monoclinic Sn<sub>6</sub>Te<sub>5</sub> (tin telluride) (space group C2/m, monoclinic) / PET-OMAD-S (machine-learned potential) / cell volume 667.3 Å³ / number of atoms in the cell 22
cubic ZrHfSrBaO<sub>6</sub> (space group F-43m, cubic) / DFT (PBE) / unit-cell volume 588.7 Å³ / number of formula units Z 4
rhombohedral Y<sub>3</sub>Ti<sub>5</sub>N<sub>8</sub> (yttrium titanium nitride) (space group R-3m, rhombohedral) / r2SCAN meta-GGA / cell volume (hexagonal axes) 537.1 Å³ / number of formula units Z 3
rhombohedral RaNiI<sub>6</sub> (radium nickel iodide) (space group R-3m, rhombohedral) / r²SCAN+rVV10 / volume of the conventional unit cell (hexagonal axes, 24 atoms) 877.7 Å³
CsErZnSe3 (space group Cmcm) / DFT (PBEsol) / unit-cell volume 689.3 Å³ / number of formula units Z 4
rhombohedral CsClF<sub>6</sub> (space group R-3, rhombohedral) / HSE06 hybrid DFT / volume of the conventional unit cell (hexagonal axes) 438.7 Å³ / number of formula units Z 3
rhombohedral NbV<sub>4</sub>CN<sub>4</sub> (space group R3m, rhombohedral) / DFT (PBEsol) / unit cell volume (hexagonal axes) 268.7 Å³ / number of atoms in the cell 30 / volume per atom 8.957 Å³
monoclinic PrKSiSe<sub>4</sub> (space group P2<sub>1</sub>, monoclinic) / r2SCAN meta-GGA / conventional cell volume (Z = 2) 412.9 Å³
tetragonal KCu<sub>2</sub>Se<sub>2</sub> (potassium copper selenide) (space group I4/mmm, tetragonal) / r²SCAN+rVV10 / unit-cell volume 208.9 Å³ / number of atoms in the cell 10
orthorhombic W-Au-Pd compound W<sub>2</sub>AuPd<sub>3</sub> (space group Pmm2, orthorhombic) / r2SCAN meta-GGA / conventional cell volume 91.31 Å³ / number of formula units Z 1 / volume per atom 15.22 Å³
orthorhombic CdLiFrTeSe (space group C222<sub>1</sub>, orthorhombic) / r2SCAN meta-GGA / unit cell volume (Z = 4) 653.1 Å³
orthorhombic MnFe<sub>2</sub>Cl<sub>6</sub> (manganese iron chloride) (space group Ibam, orthorhombic) / r²SCAN+U+rVV10 / conventional cell volume 796.7 Å³ / number of atoms in the cell 36 / volume per atom 22.13 Å³